Nb4 Ru1 (R$\bar{3}$m, rhombohedral) by rev-vdW-DF2 → cell volume V (hexagonal axes, Z = 3) 256.3 Å³
TiOsCoGa (F-43m) by AM05 → conventional cell volume 208.0 Å³, number of atoms in the cell 16
Mo1 P2 Ti2 (P4/mbm, tetragonal) by hybrid DFT (HSE06) → unit cell volume (10 atoms) 138.5 Å³
Ag2HgSnS2Se2 (Amm2) by PET-OMat-S (machine-learned potential) → unit cell volume (32 atoms) 868.9 Å³, volume per atom 27.15 Å³
YRhPt (Imma) by DFT (r2SCAN) → unit-cell volume (12 atoms) 217.0 Å³
Gd2S3-type Sc$_2$O$_3$ by HISS → cell volume 204.8 Å³, number of atoms in the cell 20
CaTlInBr2Cl2 (Cm) by r²SCAN+rVV10+SOC → unit cell volume 432.8 Å³, number of formula units Z 2, volume per atom 30.92 Å³
C4 Ta2 W1 Zr1 (C2/m, monoclinic) by DFT (r2SCAN) → unit-cell volume 181.0 Å³, number of atoms in the cell 16
Pb2Th5O12 (C2/m) by DFT (PBEsol) → cell volume (76 atoms) 1218 Å³
Ag2 Cu1 O2 (Immm, orthorhombic) by DFT (r2SCAN) → unit cell volume (10 atoms) 128.8 Å³, volume per atom 12.88 Å³
Hf2 K1 O6 Sc1 (Amm2, orthorhombic) by PET-MAD-S 1.6 (machine-learned potential) → unit cell volume (20 atoms) 275.5 Å³
Li4 O5 Te1 (I4/m, tetragonal) by r²SCAN+rVV10 → cell volume V (Z = 2) 179.2 Å³